| Compound | Space group | System | Theory | Remark | Hole mobility at 300 K (mean over directions) [cm²/(V s)] | Hole mobility at 300 K (along c) [cm²/(V s)] |
|---|---|---|---|---|---|---|
| SiP | R3m, rhombohedral | under an applied pressure of 2 GPa | PBEsol on HSE06 bands + spin-orbit coupling | doubtful | 483.6 | 964.2 |